With GGA-PBE, we obtain for In1 Ni1 Sb1 Zn1 in P3m1, no. 156 a volume of the conventional unit cell of 79.21 Å³ and a number of formula units Z of 1. With r²SCAN, we obtain for In in P6_3/mmc, no. 194 a unit cell volume of 105.5 Å³ and a number of atoms in the cell of 4. Calculations on SnGeSeTe in Pm with rev-vdW-DF2 yield a cell volume V of 222.7 Å³ and a number of formula units Z of 2. Calculations on Al2 Ca1 S4 in I422, no. 97 with PET-MAD-S 1.6 (machine-learned potential) yield a cell volume V of 308.5 Å³ and a number of formula units Z of 2. Calculations on Ag6 Au2 Cu1 Sn3 in C2/m, no. 12 with HSE yield a unit cell volume (Z = 2) of 445.9 Å³. With GGA-PBEsol, we obtain for Li2 Ni2 Si1 in R-3m, no. 166 a cell volume V (hexagonal axes, Z = 3) of 164.8 Å³. With r²SCAN, we obtain for AcMgTl2 in Fm-3m a cell volume V of 475.0 Å³ and a number of atoms in the cell of 16. With r²SCAN, we obtain for Fe7 Pt2 in P-31m, no. 162 (remark: doubtful: the cells may be in different spin or electronic states, so their differences needn't come from the stated change) a unit-cell volume (Z = 1) of 117.5 Å³. Calculations on Al1 K1 S2 in R-3m, no. 166 with r²SCAN yield a unit cell volume (hexagonal axes, Z = 3) of 245.3 Å³. Calculations on Co3 Ir1 Nb4 in I4/mmm, no. 139 with LDA yield a unit cell volume of 222.2 Å³ and a number of atoms in the cell of 16. Calculations on Ca1 Cl6 Eu1 Sn1 in P-6, no. 174 with r2SCAN+rVV10 yield a unit-cell volume (Z = 1) of 212.0 Å³ and a volume per atom of 23.55 Å³. With r²SCAN, we obtain for Hg1 Pb1 Pd1 in F-43m, no. 216 a volume of the conventional unit cell of 284.2 Å³ and a number of atoms in the cell of 12.